* NiRuZnAl (F-43m): r²SCAN R(450 nm) 50 %, R(550 nm) 52 %, R(633 nm) 52 %, R(650 nm) 52 %
* Zr5Ru4Rh (P4/mmm): r²SCAN R(450 nm) 46 %, R(550 nm) 47 %, R(633 nm) 52 %, R(650 nm) 53 %
* hexagonal Zr₆SiTe₂ (P6̄2m): r²SCAN R(450 nm) 42 %, R(550 nm) 61 %, R(633 nm) 64 %, R(650 nm) 63 %
* Pa2Ru6P (Fm-3m): r²SCAN R(450 nm) 53 %, R(550 nm) 49 %, R(633 nm) 52 %, R(650 nm) 53 %
* orthorhombic SnPt₂Ca₂ (Immm): r²SCAN R(450 nm) 40 %, R(550 nm) 46 %, R(633 nm) 51 %, R(650 nm) 53 %
* hexagonal Fe (iron) (P6₃/mmc): r²SCAN R(450 nm) 56 %, R(550 nm) 53 %, R(633 nm) 55 %, R(650 nm) 56 %
* ZrPd5Al (P4/mmm): r²SCAN R(450 nm) 64 %, R(550 nm) 60 %, R(633 nm) 57 %, R(650 nm) 56 %
* SrCaAg2Zn2 (P-3m1): r²SCAN R(450 nm) 74 %, R(550 nm) 68 %, R(633 nm) 67 %, R(650 nm) 68 %